First-principles data

tetragonal Ba<sub>2</sub>CaAu<sub>4</sub>Sn<sub>3</sub> [P-4m2, tetragonal] by r2SCAN -> electrons per atom (filled shells, Ba 5p) 6.0, band centre from the Fermi level (filled shells, Ba 5p) -13.88 eV, electrons per atom (filled shells, Au 5d) 9.7, band centre from the Fermi level (filled shells, Au 5d) -4.80 eV, electrons per atom (filled shells, Sn 5s) 1.7, band centre from the Fermi level (filled shells, Sn 5s) -7.32 eV
Sc3Rh2In3 [P-62m] by r2SCAN -> electrons per atom (filled shells, Sc 3d) 1.8, band centre from the Fermi level (filled shells, Sc 3d) -1.99 eV, electrons per atom (filled shells, Rh 4d) 8.5, band centre from the Fermi level (filled shells, Rh 4d) -2.42 eV, electrons per atom (filled shells, In 5s) 1.1, band centre from the Fermi level (filled shells, In 5s) -5.86 eV
Ta4Co5As5 [I-4] by r2SCAN -> electrons per atom (filled shells, Ta 5d) 4.0, band centre from the valence band top (filled shells, Ta 5d) -2.69 eV, electrons per atom (filled shells, Co 3d) 8.0, band centre from the valence band top (filled shells, Co 3d) -1.76 eV, electrons per atom (filled shells, As 4s) 1.6, band centre from the valence band top (filled shells, As 4s) -11.70 eV
monoclinic Ge<sub>2</sub>W<sub>9</sub>O<sub>27</sub> [Cm, monoclinic] by r2SCAN+U -> electrons per atom (filled shells, Ge 4s) 1.6, band centre from the Fermi level (filled shells, Ge 4s) -6.75 eV, electrons per atom (filled shells, Ge 4p) 1.1, band centre from the Fermi level (filled shells, Ge 4p) -4.89 eV, electrons per atom (filled shells, W 5d) 3.1, band centre from the Fermi level (filled shells, W 5d) -6.38 eV